Calculations on luzonite-type InGa₃As₄ with GFN1-xTB (tight binding) yield a cell volume V of 194.4 Å³ and a number of atoms in the cell of 8.
With r²SCAN+rVV10, we obtain for Sn₅SiP₆ (No. 8) a cell volume V of 614.0 Å³, a number of formula units Z of 2 and a volume per atom of 25.58 Å³.
Calculations on BaCa₂Zn₂ (No. 65) with HSE06 yield a cell volume V (Z = 2) of 348.8 Å³.
Calculations on Ti₂TaO₂N (No. 38) with r2SCAN yield a cell volume V of 127.1 Å³ and a number of atoms in the cell of 12.
Calculations on LiAuC2 (P-6m2) with HSE06 yield a cell volume V (4 atoms) of 66.64 Å³.
With PET-OMAD-S (machine-learned potential), we obtain for Be₄B (No. 129) a cell volume V (Z = 2) of 78.04 Å³ and a volume per atom of 7.804 Å³.
Calculations on Ta2WMn (Pmma) with MACE-MPA-0 (machine-learned potential) yield a cell volume V (Z = 2) of 127.0 Å³.
Calculations on 3R-CaSi2 (R-3m) with PBEsol yield a cell volume V (hexagonal axes, Z = 3) of 196.9 Å³.